Simulation summary

crystal, symmetry, functional, result
ScTi2Co3, P4/mmm, DFT-r2SCAN, volume of the conventional unit cell (6 atoms) 84.36 Å³; volume per atom 14.06 Å³
O3-NaCrO2, -, DFT-HSE06, "volume of the unit cell (hexagonal axes, Z = 3) 121.7 Å³; volume per atom 10.14 Å³"
ordered Cd0.8Hg0.2Te0.1S0.3Se0.6, #6, Stillinger-Weber (force field), unit cell volume 549.3 Å³; number of atoms in the cell 20; volume per atom 27.46 Å³
Pb2CdO3, #139, DFT-HSE06, unit cell volume (12 atoms) 212.6 Å³; volume per atom 17.71 Å³
Li2CdSiTe4, #121, SCAN, cell volume (Z = 2) 484.1 Å³
HfTaMoRu, #99, DFT-r2SCAN, unit cell volume 67.23 Å³; number of formula units Z 1; volume per atom 16.81 Å³
CdSn4Se5, I4/m, PET-OMAD-S (machine-learned potential), volume of the unit cell 510.7 Å³; number of formula units Z 2
CaTi2In4, #139, DFT (LDA), unit cell volume (14 atoms) 288.7 Å³; volume per atom 20.62 Å³
Al, -, DFT-r2SCAN, conventional cell volume (4 atoms) 63.48 Å³; volume per atom 15.87 Å³
Ta2NbTi3C3, #156, r²SCAN+D3(BJ)-ATM, unit cell volume (Z = 1) 120.1 Å³
Hf2Nb2C3, #2, DFT-r2SCAN, volume of the unit cell (7 atoms) 93.69 Å³
CaZrO3, #148, DFT-r2SCAN, "volume of the unit cell (hexagonal axes, Z = 6) 409.8 Å³; volume per atom 13.66 Å³"